Simulation summary

According to r²SCAN+rVV10, barium disulfide (BaS2) (C2/c) has a gap slope with pressure of -5.7 meV/GPa, a calculated gap slope with log volume of 0.23 eV, a calculated least direct gap slope with log volume of 0.34 eV and a hydrostatic bulk modulus of 39.9 GPa.
According to r²SCAN+U, CaCoO3 (P-1) has a gap slope with pressure of -12.4 meV/GPa, a calculated gap slope with log volume of 0.81 eV, a calculated least direct gap slope with log volume of 0.31 eV, a log moment slope with log volume of 0.41 and a hydrostatic bulk modulus of 65.5 GPa.
At the r²SCAN+rVV10 level, SnP2Se6 (R3) shows a gap slope with pressure of -1.7 meV/GPa, a calculated gap slope with log volume of 0.03 eV, a calculated least direct gap slope with log volume of 0.49 eV and a hydrostatic bulk modulus of 19.4 GPa.
According to r2SCAN, Bi2Cu2O2SeS (P4mm) has a gap slope with pressure of 37.4 meV/GPa, a calculated gap slope with log volume of -3.24 eV, a calculated least direct gap slope with log volume of -4.96 eV and a hydrostatic bulk modulus of 86.5 GPa.
At the r²SCAN+rVV10 level, SrCaSn2S4 (P2/m) shows a gap slope with pressure of -24.4 meV/GPa, a calculated gap slope with log volume of 1.45 eV, a calculated least direct gap slope with log volume of 1.45 eV and a hydrostatic bulk modulus of 59.5 GPa.
According to r2SCAN, BaNi2S3 (P4_12_12) has a gap slope with pressure of 40.3 meV/GPa, a calculated gap slope with log volume of -2.37 eV and a hydrostatic bulk modulus of 58.9 GPa.
According to r²SCAN+rVV10, KGd2CuSe4 (Cmcm) has a gap slope with pressure of -31.8 meV/GPa, a calculated gap slope with log volume of 1.58 eV, a calculated least direct gap slope with log volume of 1.07 eV, a log moment slope with log volume of 0.01 and a hydrostatic bulk modulus of 49.7 GPa.
At the r2SCAN level, LiCu2O2 (Pnma) shows a gap slope with pressure of 4.5 meV/GPa, a calculated gap slope with log volume of -0.45 eV, a calculated least direct gap slope with log volume of -0.53 eV, a log moment slope with log volume of 0.06 and a hydrostatic bulk modulus of 99.9 GPa.
At the r²SCAN+U level, La2MnSbO7 (Imma) shows a gap slope with pressure of 8.9 meV/GPa, a calculated gap slope with log volume of -1.46 eV, a calculated least direct gap slope with log volume of -1.46 eV, a log moment slope with log volume of 0.30 and a hydrostatic bulk modulus of 164 GPa.
According to r2SCAN, Mg2SeS (R-3m) has a gap slope with pressure of 22.0 meV/GPa, a calculated gap slope with log volume of -1.60 eV, a calculated least direct gap slope with log volume of -2.93 eV and a hydrostatic bulk modulus of 72.4 GPa.
According to r²SCAN+rVV10, BaSrS2 (R-3m) has a gap slope with pressure of -35.8 meV/GPa, a calculated gap slope with log volume of 1.79 eV, a calculated least direct gap slope with log volume of 2.06 eV and a hydrostatic bulk modulus of 50.1 GPa.
At the r2SCAN level, Mg3CdO4 (Cmmm) shows a gap slope with pressure of 33.4 meV/GPa, a calculated gap slope with log volume of -5.33 eV, a calculated least direct gap slope with log volume of -6.14 eV and a hydrostatic bulk modulus of 159 GPa.